compound, symmetry, functional, remark, result
triclinic Co3O2(TeO3), P1, r2SCAN+U+rVV10, -, net magnetic moment per f.u. 0.84 μB
monoclinic holmium cadmium niobium oxide (HoCd2NbO6), P21, r2SCAN meta-GGA, 4f moments left out, net magnetic moment 0.00 μB per formula unit
Co3Sc2F15, Pmm2, r2SCAN+U, -, net magnetic moment 0.00 μB/formula unit
hexagonal magnesium rhodium telluride (Mg2RhTe3), P63/mmc, r2SCAN meta-GGA, -, net magnetic moment 0.99 μB per formula unit